{"formula": "CuAgP₂S₂", "sg": "P2₁/m, monoclinic", "xc": "r2SCAN meta-GGA", "net magnetic moment μ [μB per atom]": 0.00}
{"formula": "In₂Ca₂O₅", "sg": "Ima2, orthorhombic", "case": "holes", "xc": "HSE06 + SOC", "absolute Seebeck coefficient S(T = 900 K) at doping level N = 1e+18 cm⁻³ [μV K⁻¹]": 647, "absolute Seebeck coefficient S(T = 900 K) at doping level N = 1e+19 cm⁻³ [μV K⁻¹]": 449, "absolute Seebeck coefficient S(T = 900 K) at doping level N = 1e+20 cm⁻³ [μV K⁻¹]": 250, "absolute Seebeck coefficient S(T = 900 K) at doping level N = 1e+21 cm⁻³ [μV K⁻¹]": 64}
{"formula": "K2PmYS4", "sg": "P2/m", "xc": "r2SCAN+rVV10", "m*_DOS (electrons) [mₑ]": 1.2, "conduction band effective density of states Nc at room temperature [per cm³]": 3.1e+19, "energy separation to the next conduction band [eV]": 0.02, "mh* [mₑ]": 0.89, "DOS effective mass m*_DOS (holes) [mₑ]": 1.7, "300 K effective density of valence-band states NV [per cm³]": 5.5e+19}
{"formula": "C₂₄H₁₀F₁₀Hg", "sg": "P1̄, triclinic", "xc": "r2SCAN+rVV10", "heat of formation [eV per atom]": -0.39}